Computed values

According to r2SCAN+U, KU(BO3)2 (R-3) has a saturation magnetic polarisation J_s of 0.083 T.

According to r2SCAN+U, Cu8Zn7Mo12O48 (P1) has a saturation magnetic polarisation J_s of 0.018 T and a DOS spin polarization at E_F of -11 %.

At the r2SCAN+U level, CrGeO4 (Cmmm) shows a saturation magnetic polarisation J_s of 0.41 T and a DOS spin polarization at E_F of 100 %.

According to r2SCAN, orthorhombic TaFeRhPt (Pmmm) has a saturation magnetic polarisation J_s of 0.39 T and a DOS spin polarization at E_F of -69 %.

At the r2SCAN level, trigonal La₂Y (P-3m1) shows a saturation magnetic polarisation J_s of 0.088 T and a DOS spin polarization at E_F of 17 %.

At the r2SCAN+U+rVV10 level, monoclinic Ag₅Mn₃Cl₁₆ (Cm) shows a saturation magnetic polarisation J_s of 0.21 T and a DOS spin polarization at E_F of 62 %.

At the r2SCAN level, Ba2CoTeO6 (P-3m1) shows a saturation magnetic polarisation J_s of 0.00 T.

According to r2SCAN, triclinic Chevrel phase EuMo₆S₈ has a saturation magnetic polarisation J_s of 0.25 T and a DOS spin polarization at E_F of 34 %.

According to r2SCAN, monoclinic Ba₆PdAg₃ (P2₁/c) has a saturation magnetic polarisation J_s of 0.010 T and a DOS spin polarization at E_F of -7 %.

At the r2SCAN+rVV10 level, LaAmCl6 (P-6) shows a saturation magnetic polarisation J_s of 0.34 T.

According to r2SCAN, orthorhombic Sc₂Mn₃Fe (Cmcm) has a saturation magnetic polarisation J_s of 0.42 T and a DOS spin polarization at E_F of -1 %.

According to r2SCAN, NaPu2F8 (P-1) has a saturation magnetic polarisation J_s of 0.69 T and a DOS spin polarization at E_F of 100 %.

According to r2SCAN+U, Ca2NpMoO6 (P21/c) has a saturation magnetic polarisation J_s of 0.44 T.

According to r2SCAN, tetragonal VCr₂Pd₉ (P4/mmm) has a saturation magnetic polarisation J_s of 0.089 T and a DOS spin polarization at E_F of 25 %.

At the r2SCAN+U level, post-perovskite Fe₂O₃ shows a saturation magnetic polarisation J_s of 0.00 T and an energy advantage of parallel spin alignment over the best alternative arrangement of -174 meV per magnetic atom. Measurements on Fe2O3 (maghemite) find a saturation magnetisation of 0.52 T.

At the r2SCAN level, CrRh6Zn5 (Cmmm) shows a saturation magnetic polarisation J_s of 0.17 T and a DOS spin polarization at E_F of 22 %.

At the r2SCAN level, KZn3(CO3)4 (R32) shows a saturation magnetic polarisation J_s of 0.054 T and a DOS spin polarization at E_F of -98 %.

At the r2SCAN level, tetragonal Ti₃Au₂Al (P4/mmm) shows a saturation magnetic polarisation J_s of 0.096 T and a DOS spin polarization at E_F of 12 %.

According to r2SCAN, tetragonal MnCo₂CuN (P4/mmm) has a saturation magnetic polarisation J_s of 1.43 T and a DOS spin polarization at E_F of -56 %.

According to r2SCAN, cubic U₄Tc₇Si₆ (Im-3m) has a saturation magnetic polarisation J_s of 0.12 T and a DOS spin polarization at E_F of 20 %.

At the r2SCAN level, tetragonal CsTlTcF₆ (P4₂nm) shows a saturation magnetic polarisation J_s of 0.18 T.

According to r2SCAN, cubic Sc₁₂MgCo₆ (Im-3) has a saturation magnetic polarisation J_s of 0.011 T and a DOS spin polarization at E_F of 5 %.

At the r2SCAN level, monoclinic Ca₃Ce₂PaN₆ (C2/m) shows a saturation magnetic polarisation J_s of 0.061 T and a DOS spin polarization at E_F of 100 %.

At the r2SCAN level, hexagonal InTiSe₂ (P-6m2) shows a saturation magnetic polarisation J_s of 0.12 T and a DOS spin polarization at E_F of 44 %.

At the r2SCAN level, trigonal RbPt(PO₄)₂ (P-3) shows a saturation magnetic polarisation J_s of 0.067 T and a DOS spin polarization at E_F of -67 %.

According to r2SCAN, Rh2SbO6 (P42/mnm) has a saturation magnetic polarisation J_s of 0.12 T and a DOS spin polarization at E_F of -70 %.

At the r2SCAN+U level, Fr2RbFeF6 (Fm-3m) shows a saturation magnetic polarisation J_s of 0.29 T.

According to r2SCAN, orthorhombic GdCoGa₂ (Cmmm) has a saturation magnetic polarisation J_s of 0.00 T and an absolute value of the spin polarization at E_F of 0.00 %.

At the r2SCAN+U level, triclinic RbCeHg₂I₈ (P-1) shows a saturation magnetic polarisation J_s of 0.020 T.

According to r2SCAN, Y2Co3Ru3B4 (P2/m) has a saturation magnetic polarisation J_s of 0.080 T and a DOS spin polarization at E_F of -7 %.

At the r2SCAN level, rhombohedral RbNp(AsO₄)₂ (R-3) shows a saturation magnetic polarisation J_s of 0.11 T.

At the r2SCAN level, orthorhombic La₄AuZn (Pnma) shows a saturation magnetic polarisation J_s of 0.031 T and a DOS spin polarization at E_F of -8 %.